Li2GaScO4 in I-4 was studied in r²SCAN, where its lowest optical phonon at the zone centre (negative if imaginary) equals 210.2 cm⁻¹.